First-principles data

According to r²SCAN, Sr3GaN3 (P63/m) (at 600 kelvin) has a phonon thermal conductivity in the a direction inside one 100 nm grain of 1.7 W/mK, a lattice thermal conductivity along the b axis within a single 100 nm grain of 1.7 W/mK and a κ_L along c in a single 100 nm grain of 2.4 W/mK. According to r2SCAN+rVV10, Sr2SnS4 (Ama2) (at 300 K) has a phonon thermal conductivity in the a direction inside one 100 nm grain of 0.59 W/mK, a lattice thermal conductivity along the b axis within a single 100 nm grain of 0.53 W/mK and a κ_L along c in a single 100 nm grain of 0.68 W/mK. According to r2SCAN+rVV10, InSe (C2/m) (at 300 kelvin) has a phonon thermal conductivity in the a direction inside one 100 nm grain of 3.1 W/mK, a lattice thermal conductivity along the b axis within a single 100 nm grain of 3.1 W/mK and a κ_L along c in a single 100 nm grain of 1.5 W/mK. According to r2SCAN+rVV10, NiIn2Se4 (P1) (at 300 kelvin) has a phonon thermal conductivity in the a direction inside one 100 nm grain of 1.4 W/mK, a lattice thermal conductivity along the b axis within a single 100 nm grain of 1.4 W/mK and a κ_L along c in a single 100 nm grain of 1.5 W/mK. At the r²SCAN level, Nb2FePtSn2 (I-42d) (at 600 kelvin) shows a phonon thermal conductivity in the a direction inside one 100 nm grain of 3.3 W/mK, a lattice thermal conductivity along the b axis within a single 100 nm grain of 3.3 W/mK and a κ_L along c in a single 100 nm grain of 3.1 W/mK. According to r²SCAN, LiHoP4O12 (C2/c) (at 300 kelvin) has a phonon thermal conductivity in the a direction inside one 100 nm grain of 2.2 W/mK, a lattice thermal conductivity along the b axis within a single 100 nm grain of 2.2 W/mK and a κ_L along c in a single 100 nm grain of 1.9 W/mK. According to r2SCAN+rVV10, MgMn3Te4 (P-4m2) (at 300 kelvin) has a phonon thermal conductivity in the a direction inside one 100 nm grain of 3.3 W/mK, a lattice thermal conductivity along the b axis within a single 100 nm grain of 3.3 W/mK and a κ_L along c in a single 100 nm grain of 2.9 W/mK. According to r2SCAN+U+rVV10, CoMn3O8 (R-3m) (at 600 kelvin) has a phonon thermal conductivity in the a direction inside one 100 nm grain of 42 W/mK, a lattice thermal conductivity along the b axis within a single 100 nm grain of 42 W/mK and a κ_L along c in a single 100 nm grain of 1.6 W/mK. At the r2SCAN+rVV10 level, BaSrS2 (R-3m) (at 600 kelvin) shows a phonon thermal conductivity in the a direction inside one 100 nm grain of 2.1 W/mK, a lattice thermal conductivity along the b axis within a single 100 nm grain of 2.1 W/mK and a κ_L along c in a single 100 nm grain of 1.9 W/mK. According to r²SCAN, Ba2ScHO3 (I4mm) (at 600 kelvin) has a phonon thermal conductivity in the a direction inside one 100 nm grain of 2.4 W/mK, a lattice thermal conductivity along the b axis within a single 100 nm grain of 2.4 W/mK and a κ_L along c in a single 100 nm grain of 1.1 W/mK. At the r2SCAN+rVV10 level, Cs6K3GaSb4 (P63/mmc) (at 300 K) shows a phonon thermal conductivity in the a direction inside one 100 nm grain of 0.45 W/mK, a lattice thermal conductivity along the b axis within a single 100 nm grain of 0.45 W/mK and a κ_L along c in a single 100 nm grain of 0.36 W/mK. At the r²SCAN level, ErBi2O4I (P4/mmm) (at 300 kelvin) shows a phonon thermal conductivity in the a direction inside one 100 nm grain of 5.6 W/mK, a lattice thermal conductivity along the b axis within a single 100 nm grain of 5.6 W/mK and a κ_L along c in a single 100 nm grain of 0.80 W/mK.